HfNb2VC4 (space group R3m)
functional: rev-vdW-DF2
conventional cell volume (hexagonal axes): 263.6 Å³
number of atoms in the cell: 24

SnSiO<sub>4</sub> (space group P2<sub>1</sub>/c)
functional: r2SCAN meta-GGA
cell volume V (12 atoms): 117.5 Å³

PbSrSn<sub>2</sub>O<sub>6</sub> (space group P4/mmm)
functional: SevenNet-0 (machine-learned potential)
volume of the unit cell (10 atoms): 139.6 Å³

CuHgPS<sub>4</sub> (space group Pna2<sub>1</sub>)
functional: r2SCAN meta-GGA
volume of the conventional unit cell (Z = 4): 598.4 Å³

BN (space group P-6m2)
functional: rev-vdW-DF2
volume of the conventional unit cell (4 atoms): 35.64 Å³

RbMgIrCl<sub>6</sub> (space group P312)
functional: PET-MAD-S 1.6 (machine-learned potential)
volume of the conventional unit cell (9 atoms): 254.0 Å³

Ti<sub>3</sub>Mo<sub>2</sub>Pt (space group P4/mmm)
functional: DFT (PBEsol)
unit cell volume (6 atoms): 91.65 Å³
volume per atom: 15.28 Å³

Ga<sub>8</sub>SnGeO<sub>16</sub> (space group P-1)
functional: MACE-MPA-0+D3(BJ) (machine-learned potential)
cell volume V: 297.7 Å³
number of formula units Z: 1

CuTlSe2 (space group I-42d)
functional: PBE+D3(BJ)
unit cell volume (Z = 4): 412.1 Å³
volume per atom: 25.76 Å³

BaSrZr<sub>2</sub>O<sub>6</sub> (space group I-42m)
functional: DFT (PBEsol)
conventional cell volume (20 atoms): 282.5 Å³

TiPtSi (space group F-43m)
functional: PET-MAD-S 1.6 (machine-learned potential)
cell volume: 201.9 Å³
number of formula units Z: 4

YRhZn<sub>3</sub>Cd (space group R3m)
functional: SOGGA
conventional cell volume (hexagonal axes, 18 atoms): 291.1 Å³

perovskite KNiF<sub>3</sub>
functional: DFT (PBE)
remark: not the ground state
conventional cell volume (5 atoms): 67.40 Å³

In<sub>4</sub>As<sub>3</sub>N (space group Pm-3m)
functional: r2SCAN meta-GGA
conventional cell volume (Z = 1): 165.5 Å³

rhombohedral EuMo<sub>6</sub>S<sub>8</sub>
functional: r2SCAN meta-GGA
unit cell volume (hexagonal axes, 45 atoms): 848.7 Å³

Ag<sub>2</sub>GaIO<sub>6</sub> (space group R-3)
functional: r2SCAN+rVV10
unit cell volume (hexagonal axes, Z = 3): 336.6 Å³
volume per atom: 11.22 Å³